Simulation summary

Within r²SCAN, Cd1 Hg1 Se2 (R3m) is found to have a lowest q = 0 optical phonon frequency ν_opt (minus sign if imaginary) of 18.71 1/cm. Within HSE06, Pd1 Ti1 (P4/nmm) is found to have a lowest q = 0 optical phonon frequency ν_opt (minus sign if imaginary) of 122.2 1/cm. Within rVV10, Ag1 F6 S16 Sb1 (C2/c) (at 1 gigapascals) is found to have a lowest q = 0 optical phonon frequency ν_opt (minus sign if imaginary) of 25.40 1/cm. Sc6YInO12 (R-3) was studied in r²SCAN, where its lowest q = 0 optical phonon frequency ν_opt (minus sign if imaginary) equals 114.7 1/cm. Within PBEsol, RbRhS2 (R3m) is found to have a lowest q = 0 optical phonon frequency ν_opt (minus sign if imaginary) of 83.23 1/cm. Au1 Ir1 Ni1 Ta1 (I-4m2) was studied in BEEF-vdW, where its lowest q = 0 optical phonon frequency ν_opt (minus sign if imaginary) equals 93.42 1/cm. Zr3C (Immm) was studied in PBEsol, where its lowest q = 0 optical phonon frequency ν_opt (minus sign if imaginary) equals 142.9 1/cm. Within PET-MAD-S 1.6 (machine-learned potential), Ga2 Si1 Zr1 (P4/mmm) is found to have a lowest q = 0 optical phonon frequency ν_opt (minus sign if imaginary) of -168.9 1/cm. Within PET-OMAD-S+D3(BJ) (machine-learned potential), Ag1 Bi1 Na2 (Cmcm) is found to have a lowest q = 0 optical phonon frequency ν_opt (minus sign if imaginary) of 49.31 1/cm, a lattice thermal conductivity (κxx + κyy + κzz)/3 at room temperature of 1.444 W/m-K and an average κL at room temperature (isotopically pure) of 1.445 W/m-K. HgO (R3m) was studied in PET-OMAD-S (machine-learned potential), where its lowest q = 0 optical phonon frequency ν_opt (minus sign if imaginary) equals 23.81 1/cm. Within r²SCAN, Ca8N2Bi2TeSe (Amm2) is found to have a lowest q = 0 optical phonon frequency ν_opt (minus sign if imaginary) of 44.56 1/cm. Within r²SCAN, Al2 Y1 (P6/mmm) is found to have a lowest q = 0 optical phonon frequency ν_opt (minus sign if imaginary) of 166.3 1/cm.